First-principles data

rhombohedral ordered Al0.5Ga0.5F3 (R-3, No. 148)
functional: hybrid DFT (HSE06)
lowest optical phonon at the zone centre (negative if imaginary): 98.35 cm⁻¹

cubic BaSrPdAg (F-43m, No. 216)
functional: hybrid DFT (HSE06)
lowest optical phonon at the zone centre (negative if imaginary): 42.28 cm⁻¹

orthorhombic YSI (Pmmn, No. 59)
functional: optB88-vdW
lowest optical phonon at the zone centre (negative if imaginary): 40.21 cm⁻¹

cubic YZrF6 (Fm-3m, No. 225)
functional: DFT (r2SCAN)
lowest optical phonon at the zone centre (negative if imaginary): 51.17 cm⁻¹

BS (Fmm2)
functional: r2SCAN+D3(BJ)
lowest optical phonon at the zone centre (negative if imaginary): 199.6 cm⁻¹

SnPbGe3Si3 (Pm), -0.8% biaxial strain in the (001) plane
functional: DFT-PBEsol
lowest optical phonon at the zone centre (negative if imaginary): 33.97 cm⁻¹

trirutile ZnTa2O6, +3% uniaxial strain along [001]
functional: DFT-PBEsol
lowest optical phonon at the zone centre (negative if imaginary): 32.17 cm⁻¹
mean electronic relative permittivity: 5.710
long-wavelength refractive index (mean over directions): 2.390
birefringence (extraordinary less ordinary index): 0.094

orthorhombic TiNb2Al9 (Fmmm, No. 69), at 10 GPa
functional: DFT-PBEsol
lowest optical phonon at the zone centre (negative if imaginary): 135.5 cm⁻¹

cubic HfRu4Pt (F-43m, No. 216)
functional: hybrid DFT (HSE06)
lowest optical phonon at the zone centre (negative if imaginary): -106.5 cm⁻¹

tetragonal In2SnPb (I-4m2, No. 119), +2% uniaxial strain along [010], other dimensions held
functional: DFT (LDA)
lowest optical phonon at the zone centre (negative if imaginary): 52.49 cm⁻¹

cubic Ca6TiO8 (Fm-3m, No. 225)
functional: PET-OMat-S (machine-learned potential)
lowest optical phonon at the zone centre (negative if imaginary): 122.8 cm⁻¹
mean lattice thermal conductivity at 300 K: 6.335 W/(m K)
mean lattice thermal conductivity at 300 K with a single isotope of each element: 6.384 W/(m K)

trigonal ordered Ga0.75Al0.25P0.25As0.75 (P3m1, No. 156), -2% biaxial strain in the (0001) plane
functional: hybrid DFT (HSE06)
lowest optical phonon at the zone centre (negative if imaginary): 52.52 cm⁻¹